DFT results

When Zr3PtNiZnAl3 in P-6 is calculated with GGA-PBEsol, the unit-cell volume (9 atoms) is 150.1 Å³ and the volume per atom is 16.67 Å³.

We ran GFN1-xTB (tight binding) on Sn4SiCGe4 in P1 and found that its conventional cell volume (Z = 1) is 231.6 Å³.

When Ti4NbGe3 in I4/mcm is calculated with PET-OMAD-S (machine-learned potential), the cell volume V (32 atoms) is 502.8 Å³.

When ordered Cs0.25Rb0.5Na0.25F in Imm2 is calculated with r²SCAN, the volume of the conventional unit cell is 345.5 Å³, the number of atoms in the cell is 16 and the volume per atom is 21.59 Å³.

We ran HSE on Al6N5P in R3 and found that its unit cell volume (hexagonal axes) is 421.0 Å³ and its number of atoms in the cell is 36.

We ran MACE-MPA-0+D3(BJ) (machine-learned potential) on Zn3InGaO6 in R3m and found that its cell volume (hexagonal axes, 33 atoms) is 398.8 Å³ and its volume per atom is 12.08 Å³.

When In3GaN3Sb in Pmm2 is calculated with GGA-PBEsol, the cell volume (Z = 1) is 140.4 Å³.

When CoSO4 in Cmcm is calculated with r²SCAN+U, the cell volume (24 atoms) is 268.1 Å³.

When CrO3 in Ama2 is calculated with PBE+D3(BJ), the unit cell volume (Z = 4) is 233.1 Å³ and the volume per atom is 14.57 Å³.

When Au4AgIn in C2/m is calculated with SOGGA, the unit cell volume is 207.0 Å³ and the number of formula units Z is 2.

We ran LDA on SnZrS2 in R-3m and found that its unit cell volume (hexagonal axes, Z = 3) is 254.3 Å³.

When Ti3VN2 in Imma is calculated with r²SCAN, the unit-cell volume is 284.7 Å³ and the number of atoms in the cell is 24.

When KS8 in I-4m2 is calculated with GGA-PBEsol, the conventional cell volume (18 atoms) is 514.9 Å³.

When C54 TiSi2 in Fddd is calculated with GGA-PBEsol, the unit cell volume is 331.0 Å³ and the number of formula units Z is 8.

We ran SCAN+rVV10 on SrCaSe4 in P2/c and found that its cell volume V is 339.1 Å³ and its number of formula units Z is 2.

When Cs2NbVBr6 in P-3m1 is calculated with r²SCAN+U, the unit cell volume (Z = 1) is 337.9 Å³.

We ran MACE-MPA-0 (machine-learned potential) on BaClBr in P4/nmm and found that its unit cell volume is 204.1 Å³ and its number of formula units Z is 2.

When LiHfNO in Pmmn is calculated with BLYP, the cell volume is 90.66 Å³ and the number of atoms in the cell is 8.

When epsilon-CoSi is calculated with PET-OMAD-S (machine-learned potential), the cell volume (8 atoms) is 84.29 Å³.

We ran GGA-PBEsol on GeO2 in I41/amd and found that its unit cell volume is 125.9 Å³ and its number of formula units Z is 4.

We ran GGA-PBEsol on Li2Y2MgHfZr3N8 in P3m1 and found that its volume of the conventional unit cell is 197.2 Å³, its number of formula units Z is 1 and its volume per atom is 11.60 Å³.

When ordered Ge1.5Si1.5N4 in P-6 is calculated with PET-OMAD-S+D3(BJ) (machine-learned potential), the cell volume is 157.2 Å³ and the number of atoms in the cell is 14.

When AgGeTaO5 in C2/c is calculated with r²SCAN, the unit cell volume is 420.8 Å³ and the number of formula units Z is 4.

When V4PdSi5 in P4/mmm is calculated with PET-MAD-S 1.6 (machine-learned potential), the cell volume V is 130.1 Å³ and the number of formula units Z is 1.